First-principles data

1. Y₃RuGe₃ in C2/m: r2SCAN unit cell volume (28 atoms) 595.0 Å³
2. Ag₂V₃S₆Se in P6̄2m: r2SCAN unit cell volume (Z = 1) 206.9 Å³
3. LuCuO₃ in Pnma: r2SCAN+U unit cell volume (Z = 4) 217.2 Å³
4. CaN6 in Fddd: HSE06 unit cell volume 753.4 Å³, number of formula units Z 8
5. Cd3BeSe4 in R3m: r2SCAN unit cell volume (hexagonal axes, Z = 3) 620.7 Å³
6. TiWMoNi in F4̄3m: MACE-MPA-0 (machine-learned potential) unit cell volume 234.1 Å³, number of atoms in the cell 16
7. PdAuZn in I4mm: r2SCAN+SOC unit cell volume (6 atoms) 90.80 Å³
8. CaSiP2O8 in C2/c: PBEsol unit cell volume (48 atoms) 530.3 Å³, volume per atom 11.05 Å³
9. scheelite-type scandium vanadate in I4₁/a: PBEsol unit cell volume (Z = 4) 246.7 Å³, volume per atom 10.28 Å³
10. SrLaAuS3 in Cmcm: HSE06 unit cell volume (Z = 4) 592.5 Å³
11. Cs2PbGeSb2 in Cm: PET-MAD-S 1.6+D3(BJ) (machine-learned potential) unit cell volume (Z = 4) 940.4 Å³
12. Pb₄SSe₃ in Pmm2: GFN1-xTB (tight binding) unit cell volume 204.5 Å³, number of formula units Z 1
13. MgHgTe₂ in Pmn2₁: LDA unit cell volume 265.5 Å³, number of formula units Z 2
14. Nb₂W₂CN₂ in P1: PET-MAD-S 1.6 (machine-learned potential) unit cell volume (14 atoms) 162.7 Å³
15. InAl₃P₂Sb₂ in P3m1: SevenNet-l3i5 (machine-learned potential) unit cell volume 213.3 Å³, number of formula units Z 1
16. MnPbAl₂ in I4/mmm: HSE06 unit cell volume 160.1 Å³, number of formula units Z 2